{"compound": "hexagonal titanium(II) bromide (TiBr2)", "space_group": "P63/mmc, No. 194", "method": "optB86b-vdW", "conventional cell volume [Å³]": 135.9, "number of atoms in the cell": 6}
{"compound": "rhombohedral calcium subnitride (Ca2N)", "space_group": "R-3m, No. 166", "method": "PBE", "unit cell volume (hexagonal axes) [Å³]": 213.2, "number of formula units Z": 3}
{"compound": "rhombohedral Ca1 Mg1 O8 S2", "space_group": "R-3, No. 148", "method": "LDA", "unit-cell volume (hexagonal axes) [Å³]": 373.3, "number of formula units Z": 3}
{"compound": "monoclinic Cl2 F4 K2 Ti1", "space_group": "C2/m, No. 12", "method": "PBE0", "volume of the unit cell (Z = 2) [Å³]": 364.2}